Simulation summary

CuAu6Sb in P4/mmm by r²SCAN => states at Fermi level with spin-orbit coupling 0.33 per eV per atom
C₁₁H₉Cl₂N₃O₅ in P1̄ by r²SCAN+rVV10 => calculated band gap 2.52 eV
Ca₅Cu₂(301̄) surface in C2/c by r²SCAN => surface energy 0.61 J/m²
NbV₂Pt in P4₂/mmc by r²SCAN => unscreened plasma energy of free electrons 2.60 eV, least unscreened plasma energy over polarisations 2.14 eV, lowest plasmon 14.02 eV, plasmonic quality −ε1/ε2 at 633 nm 0.13, sunlight absorbed by an opaque piece 35 %, daylight through a 10 nm film 13 %